When Ag2ZrBaSb4 (P4mm, #99) is calculated with PBEsol, the unit cell volume (8 atoms) is 209.2 Å³.
We ran r2SCAN on AlCu2Nb (P4/mmm, #123) and found that its unit cell volume (Z = 1) is 55.23 Å³ and its volume per atom is 13.81 Å³.
We ran PET-OMAD-S (machine-learned potential) on Hg3Sb2 (Pn-3m, #224) and found that its unit cell volume (10 atoms) is 306.2 Å³ and its volume per atom is 30.62 Å³.
We ran r2SCAN on NbTaK2N4 (I-4, #82) and found that its unit cell volume is 293.1 Å³, its number of atoms in the cell is 16 and its volume per atom is 18.32 Å³.
When MnP-type tungsten phosphide is calculated with HSE06, the unit cell volume is 114.7 Å³, the number of atoms in the cell is 8 and the volume per atom is 14.33 Å³.
We ran PET-MAD-S 1.6+D3(BJ) (machine-learned potential) on Cd2PCl (P3m1) and found that its unit cell volume (Z = 1) is 108.6 Å³.
When MoTaO4 (I41md, #109) is calculated with PBEsol, the unit cell volume is 271.0 Å³ and the number of formula units Z is 4.
When Pd3Mo (R-3m, #166) is calculated with r2SCAN, the unit cell volume (hexagonal axes, 12 atoms) is 180.0 Å³.
We ran SevenNet-0 (machine-learned potential) on Sn2Si3Ge3 (Pm) and found that its unit cell volume (8 atoms) is 199.9 Å³ and its volume per atom is 24.99 Å³.
We ran EAM (force field) on Al3AgCu3 (P1, #1) and found that its unit cell volume is 104.7 Å³ and its number of formula units Z is 1.
We ran r2SCAN on Pa2SnN2 (I4/mmm) and found that its unit cell volume (Z = 2) is 191.9 Å³.
We ran r2SCAN+rVV10 on TlCs2Br3 (C2/m, #12) and found that its unit cell volume (24 atoms) is 1031 Å³.
We ran rVV10 on HfTi2S3Se3 (P3m1) and found that its unit cell volume is 199.5 Å³ and its number of atoms in the cell is 9.
When GaPrSe2 (Pm, #6) is calculated with PET-OMat-S (machine-learned potential), the unit cell volume (4 atoms) is 98.50 Å³.
When Rb2Se5 (P212121, #19) is calculated with r2SCAN+rVV10, the unit cell volume is 876.1 Å³, the number of formula units Z is 4 and the volume per atom is 31.29 Å³.
We ran PBEsol on Zn3AuIr2 (Cmmm, #65) and found that its unit cell volume (12 atoms) is 166.7 Å³.
We ran HSE06 on La2NSeF (C2/m, #12) and found that its unit cell volume (20 atoms) is 442.9 Å³ and its volume per atom is 22.15 Å³.
When Sc6InN7 (I4/mmm) is calculated with r2SCAN+SOC, the unit cell volume (28 atoms) is 323.9 Å³.
When Tl2KRbBr2Cl2 (P2/m, #10) is calculated with r2SCAN0, the unit cell volume is 288.1 Å³ and the number of formula units Z is 1.
When Cu2ZnGeTe3Se (P1) is calculated with SevenNet-l3i5 (machine-learned potential), the unit cell volume (Z = 1) is 212.0 Å³ and the volume per atom is 26.50 Å³.
When GaScF6 (Fm-3m, #225) is calculated with PBEsol, the unit cell volume is 473.3 Å³ and the number of atoms in the cell is 32.
When Cd2Ir3Zr2 (R-3m, #166) is calculated with r2SCAN, the unit cell volume (hexagonal axes, Z = 3) is 396.4 Å³.
When Cd3S2Se (P3m1, #156) is calculated with PBEsol, the unit cell volume is 308.5 Å³ and the number of atoms in the cell is 12.
We ran r2SCAN+D3(BJ) on C7H5N (Pc) and found that its unit cell volume (26 atoms) is 263.5 Å³.